| Compound | Space group | Functional | Result |
|---|---|---|---|
| SrGe₂O | No. 160 | r²SCAN | unit cell volume (hexagonal axes, 12 atoms) 256.1 Å³ |
| YFeF6 | Fm-3m | r²SCAN | unit cell volume 553.3 Å³; number of atoms in the cell 32 |
| La2InTe | P4/mmm | r²SCAN | unit cell volume (4 atoms) 125.2 Å³; volume per atom 31.29 Å³ |
| SiO₂ | No. 64 | GGA-PBEsol | unit cell volume 835.5 Å³; number of formula units Z 16 |
| Zr₄RhGe | No. 97 | HSE | unit cell volume 236.1 Å³; number of atoms in the cell 12; volume per atom 19.68 Å³ |
| Sc₂Ni₃Cu₃ | No. 155 | r²SCAN | unit cell volume (hexagonal axes, 24 atoms) 323.1 Å³ |
| AsSbSeTe₂ | No. 44 | GGA-PBEsol | unit cell volume 533.0 Å³; number of formula units Z 4; volume per atom 26.65 Å³ |
| ZrWO₂ | No. 174 | PET-OMat-S (machine-learned potential) | unit cell volume (Z = 3) 152.5 Å³ |
| La₂Pd₂GaAs | No. 187 | GGA-PBEsol | unit cell volume 132.6 Å³; number of atoms in the cell 6 |
| Ag₂ZnSnO₄ | No. 7 | GGA-PBEsol | unit cell volume 236.2 Å³; number of formula units Z 2 |
| V-phase Sc₂AlSi₂ | - | GGA-PBEsol | unit cell volume 169.8 Å³; number of atoms in the cell 10 |
| Sc2YN3 | Immm | PET-OMAD-S (machine-learned potential) | unit cell volume (12 atoms) 146.6 Å³; volume per atom 12.21 Å³ |